DFT results

When monoclinic Al2RhO5 in C2/c, monoclinic is calculated with DFT-r2SCAN (remark: the magnetic order is undecided), the total magnetic moment per formula unit is 0.83 μB.
When hexagonal KCrO2 in P63/mmc, hexagonal is calculated with DFT-PBEsol (remark: not the ground state), the net magnetic moment is 3.0 μB per formula unit.
We ran DFT-r2SCAN on orthorhombic Pt5Al3 in Cmmm, orthorhombic and found that its net magnetic moment is 0.00 μB/formula unit.
When tetragonal Li15Gd2Cu3 in P4/mmm, tetragonal is calculated with DFT-PBE, the net moment is 0.00 μB/formula unit.
We ran DFT-r2SCAN on orthorhombic Sr3IrZn3 in Imm2, orthorhombic and found that its total spin moment is 0.00 μB/formula unit.
When α2-Ti3Al is calculated with DFT-PBEsol, the magnetic moment is 0.00 μB/formula unit.
When Cu2HgSnTe4 in I-42m is calculated with r2SCAN+rVV10, the total magnetic moment is 0.00 μB per formula unit.
We ran DFT-r2SCAN on tetragonal CuMnFeTe4 in P4122, tetragonal and found that its total magnetic moment per formula unit is 6.12 μB.
We ran r2SCAN+rVV10 on trigonal Mg2Sn3Se8 in P-3m1, trigonal and found that its magnetic moment per formula unit is 0.00 μB.
When cubic CrIr3 in Pm-3m, cubic is calculated with WC, the net moment per formula unit is 1.12 μB.
When orthorhombic Al2Re2O9 in Cmc21, orthorhombic is calculated with DFT-r2SCAN, the total spin moment is 0.00 μB per formula unit.
We ran DFT-r2SCAN on cubic LiMgIrH6 in F-43m, cubic and found that its net magnetic moment is 0.00 μB per formula unit.
We ran DFT-PBE on Mn3Fe3BP2 in P-62m and found that its magnetic moment per formula unit is 12.10 μB.
We ran SCAN on TiNiIn in Amm2 (remark: another spin order may be lower) and found that its total magnetic moment is 1.04 μB/formula unit.
We ran r2SCAN+U on monoclinic NaAlCrF6 in C2/c, monoclinic (remark: the magnetic order is undecided) and found that its net moment per formula unit is 4.00 μB.
We ran r2SCAN+rVV10 on orthorhombic NbSeS in Pnnm, orthorhombic (remark: the magnetic order is undecided) and found that its net moment per formula unit is 0.83 μB.
We ran DFT-r2SCAN on rhombohedral Rb3Au3Sb2 in R-3m, rhombohedral and found that its total spin moment is 0.00 μB/formula unit.
We ran DFT (LDA) on ScMnSi in P4/nmm (remark: other calculations of this phase find no net moment) and found that its net magnetic moment is 2.04 μB per formula unit.
When monoclinic ScBi3Fe2O9 in C2/m, monoclinic is calculated with DFT-PBEsol (remark: another spin order may be lower), the net magnetic moment is 5.72 μB/formula unit.
When Ti3PtN in Cmcm is calculated with DFT-r2SCAN, the total spin moment per formula unit is 0.00 μB.
We ran DFT-r2SCAN on CaMg2Ag in Cmcm and found that its net magnetic moment is 0.00 μB/formula unit.
When Al2SbAs in I-42d is calculated with DFT-r2SCAN, the net moment m per formula unit is 0.00 μB.
We ran DFT-PBEsol on monoclinic Ba2VO3F3 in Cm, monoclinic and found that its magnetic moment is 0.00 μB/formula unit.
We ran rev-vdW-DF2 on tetragonal FeGeOS in P4/nmm, tetragonal (remark: another spin order may be lower) and found that its magnetic moment is 3.02 μB/formula unit.
When monoclinic CaCuGe3 in P2/m, monoclinic is calculated with DFT-r2SCAN, the net magnetic moment is 0.00 μB per formula unit.
We ran DFT-PBE on Ta4Re3Cu in Im-3m and found that its total magnetic moment is 0.00 μB per formula unit.
When hexagonal TiPdAl in P-62m, hexagonal is calculated with DFT-r2SCAN, the magnetic moment is 0.21 μB/formula unit.
When tetragonal Ti2Co5BeB2 in P4/mbm, tetragonal is calculated with DFT-r2SCAN, the net moment m per formula unit is 0.00 μB.
When rhombohedral Ag2PbSeI2 in R3m, rhombohedral is calculated with DFT-r2SCAN, the net magnetic moment is 0.00 μB/formula unit.
We ran r2SCAN+rVV10 on tetragonal ErCuAs2 in P4/nmm, tetragonal (remark: 4f moments left out) and found that its total magnetic moment per formula unit is 0.00 μB.
We ran DFT-PBEsol on monoclinic MnTi2S2Se2 in C2/m, monoclinic and found that its net magnetic moment is 3.35 μB per formula unit.
When triclinic PtVSbS6 in P-1, triclinic is calculated with HSE06+D3, the total spin moment per formula unit is 0.00 μB.